Compound; Space group; Theory; Remark; Magnetic moment [μB/formula unit]
orthorhombic Mn4Fe3Sb3; Amm2; r²SCAN+rVV10; the magnetic order is undecided; 5.99
tetragonal VN; I4/mmm; r²SCAN; -; 0.00
cubic Sc6Pd16Al7; Fm-3m; r²SCAN; -; 0.00
KYbSiS4; P21; HSE06+D3; in its own antiferromagnetic order; 0.00
Mg2Co2P; P4/mbm; r²SCAN; -; 0.00
orthorhombic SrAu2In2; Pnma; r²SCANh; -; 0.00
RuCoSi2; P21; PBE; other calculations of this phase find no net moment; 0.71
NiNb2O6; P42/mnm; r²SCAN+rVV10; other calculations of this phase find no net moment; 2.00
rhombohedral Sc2Pd5Bi3; R-3m; r²SCAN+rVV10; -; 0.00
trigonal Bi4InTe7; P-3m1; r²SCAN+rVV10; -; 0.00
orthorhombic RaSn2P2; Pnma; r²SCAN; -; 0.00
trigonal GdLaO3; P3m1; HSE06; other calculations of this phase find no net moment; 7.0
AgCu3Cl4; P-43m; r²SCAN+rVV10; -; 0.00
rhombohedral SrGa2ThO6; R3; r²SCAN; -; 0.00
rhombohedral Ca3NiMnO6; R-3c; HSE06; not the ground state; 5.00
rhombohedral K2Mg4Cd13; R3m; r²SCAN; -; 0.00
monoclinic Pt2CrO6; Pm; r²SCAN+U; -; 2.00
tetragonal Li2In5; P4/mmm; r²SCAN; -; 0.00
tetragonal Li5Sc4TiIr4InSn5; I-4; r²SCANh; -; 0.00
alpha-GeSe; Pnma; r²SCAN; -; 0.00
Fe3Si; Pm-3n; r²SCAN; -; 7.61
PtSnTe; Pca21; r²SCAN; -; 0.00
Mn2Be17; R-3m; r²SCAN; -; 5.38
orthorhombic MnPtTe2; Imm2; PBEsol; another spin order may be lower; 3.48